{"compound": "ZrTaCSn", "space_group": "P-3m1", "method": "PBEsol", "unit cell volume [Å³]": 131.5, "number of formula units Z": 2}
{"compound": "LaTaO4", "space_group": "Cmc21", "method": "r2SCAN", "cell volume V (24 atoms) [Å³]": 329.0, "volume per atom [Å³]": 13.71}
{"compound": "Pt2Ge3", "space_group": "P-4c2", "method": "r2SCAN", "unit cell volume (20 atoms) [Å³]": 346.8}
{"compound": "Ni5Ag3", "space_group": "Cmmm", "method": "PET-OMat-S (machine-learned potential)", "unit cell volume [Å³]": 212.5, "number of atoms in the cell": 16, "volume per atom [Å³]": 13.28}
{"compound": "AgAu3Bi4O8", "space_group": "R-3m", "method": "MACE-MPA-0 (machine-learned potential)", "unit cell volume (hexagonal axes, Z = 3) [Å³]": 900.5}
{"compound": "Sr4Au9Ga13", "space_group": "P-6m2", "method": "r2SCAN", "unit cell volume (26 atoms) [Å³]": 528.1}
{"compound": "PdPt3S4", "space_group": "Fmmm", "method": "r2SCAN", "conventional cell volume (32 atoms) [Å³]": 599.0}
{"compound": "K5AgSe3", "space_group": "P-62m", "method": "PBE+D3(BJ)", "unit cell volume (9 atoms) [Å³]": 315.4}
{"compound": "Zn2Cd3SeS4", "space_group": "Cm", "method": "optPBE-vdW", "volume of the unit cell (20 atoms) [Å³]": 490.9, "volume per atom [Å³]": 24.54}
{"compound": "Gd2GeWO8", "space_group": "I-4", "method": "r2SCAN", "volume of the unit cell (24 atoms) [Å³]": 296.4}
{"compound": "ZrAl2Sn", "space_group": "Pmm2", "method": "PBE", "unit cell volume [Å³]": 80.84, "number of formula units Z": 1}
{"compound": "Cu2ZnGeTe4", "space_group": "C2", "method": "r2SCAN", "unit cell volume [Å³]": 433.0, "number of formula units Z": 2, "volume per atom [Å³]": 27.07}
{"compound": "NaSnN", "space_group": "P6_3mc", "method": "r2SCAN+rVV10", "unit cell volume (Z = 2) [Å³]": 103.1}
{"compound": "Gd3Tm3AuBi2", "space_group": "P-62m", "method": "r2SCAN", "volume of the unit cell (Z = 1) [Å³]": 255.3}
{"compound": "Sm3Bi2Te3", "space_group": "P6_3/mcm", "method": "PBE", "volume of the conventional unit cell (Z = 2) [Å³]": 504.5}
{"compound": "cubic Fe3O4", "method": "HSE06", "cell volume [Å³]": 595.8, "number of formula units Z": 8, "volume per atom [Å³]": 10.64}
{"compound": "MgZnSnGeO6", "space_group": "R3", "method": "PBEsol", "cell volume (hexagonal axes, 30 atoms) [Å³]": 319.2}
{"compound": "MnTi3S6", "space_group": "P-31c", "method": "r2SCAN", "volume of the conventional unit cell [Å³]": 366.2, "number of formula units Z": 2}
{"compound": "YRhSi2", "space_group": "Cmcm", "method": "r2SCAN", "conventional cell volume [Å³]": 282.7, "number of formula units Z": 4}
{"compound": "Ba2ZrTiO6", "space_group": "P4/mmm", "method": "PET-MAD-S 1.6 (machine-learned potential)", "unit cell volume (10 atoms) [Å³]": 138.2}
{"compound": "rock salt YSb", "space_group": "Fm-3m", "method": "PET-OMAD-S (machine-learned potential)", "volume of the conventional unit cell (Z = 4) [Å³]": 228.6}
{"compound": "Ca2MgN2", "space_group": "C2/m", "method": "r2SCAN", "cell volume V [Å³]": 347.2, "number of formula units Z": 4}
{"compound": "S", "space_group": "P3_121", "method": "RPBE+D3", "remark": "doubtful: it relaxed to a cell whose proportions differ from the given one's by over 8%", "unit cell volume (3 atoms) [Å³]": 81.36}
{"compound": "Cd2TaN3", "space_group": "Cmc2_1", "method": "r2SCAN", "conventional cell volume [Å³]": 368.9, "number of atoms in the cell": 24}
{"compound": "MoSi", "space_group": "P2_13", "method": "PBEsol", "volume of the conventional unit cell [Å³]": 113.4, "number of atoms in the cell": 8}
{"compound": "Ag2HgGeTe4", "space_group": "I-42m", "method": "HSE06", "conventional cell volume [Å³]": 517.9, "number of atoms in the cell": 16, "volume per atom [Å³]": 32.37}
{"compound": "Rb2Ag2SeTe", "space_group": "P-6m2", "method": "r2SCAN", "cell volume [Å³]": 192.9, "number of formula units Z": 1}
{"compound": "Pb3STe2", "space_group": "P-3m1", "method": "PBEsol", "unit cell volume [Å³]": 183.8, "number of formula units Z": 1, "volume per atom [Å³]": 30.63}
{"compound": "alpha-GeTe", "space_group": "R3m", "method": "PET-OMAD-S (machine-learned potential)", "unit cell volume (hexagonal axes) [Å³]": 156.6, "number of formula units Z": 3}
{"compound": "Al6As2PSb3", "space_group": "Cm", "method": "PBEsol", "unit cell volume [Å³]": 613.3, "number of formula units Z": 2}
{"compound": "Cs3LiPb4", "space_group": "R3m", "method": "r2SCAN", "cell volume V (hexagonal axes) [Å³]": 1284, "number of atoms in the cell": 24, "volume per atom [Å³]": 53.48}
{"compound": "antifluorite Rb2S", "space_group": "Fm-3m", "method": "r2SCAN", "unit cell volume [Å³]": 469.1, "number of atoms in the cell": 12}